DFT results

HSE06 gives I-42d MgGeAs2(110) on I-42d CdGeAs2(110) (remark: not checked against measurements) a valence offset (film less substrate) of -0.35 eV and a conduction offset (film less substrate) of 0.72 eV.

r2SCAN+rVV10 with HSE06 band edges gives scheelite-type CaZnF4 (101) grown on rhombohedral B6As (01-12) a valence offset (film less substrate) of -4.39 eV and a conduction offset (film less substrate) of 0.0467 eV.